Computed values

crystal; symmetry; method; result
La2YLuO6; Pm; SevenNet-0 (machine-learned potential); "cell volume V 149.3 Å³; number of formula units Z 1"
CaY2O4; Fd-3m; r²SCANh; "volume of the unit cell (Z = 8) 881.4 Å³; volume per atom 15.74 Å³"
C9H7N5; P-1; PET-OMAD-S+D3(BJ) (machine-learned potential); "volume of the unit cell 406.8 Å³; number of atoms in the cell 42; volume per atom 9.687 Å³"
La5C2Te4; I4/m; DFT (PBEsol); "unit cell volume 618.9 Å³; number of atoms in the cell 22"